First-principles data

Task: estimate the r2SCAN meta-GGA result for SrHfO3 [Pnma].
Answer: net magnetic moment μ 0.0 Bohr magnetons per atom

Task: estimate the DFT-LDA result for Mo3ReS7Se [P3m1].
Answer: net magnetic moment μ 0.0 Bohr magnetons per atom

Task: estimate the r2SCAN+rVV10 result for C7H8MnO7 [P3_221].
Answer: net magnetic moment μ 0.0 Bohr magnetons per atom

Task: estimate the r2SCAN meta-GGA result for A15 Cr3Ga [Pm-3n] (remark: in its own antiferromagnetic order).
Answer: net magnetic moment μ 0.0 Bohr magnetons per atom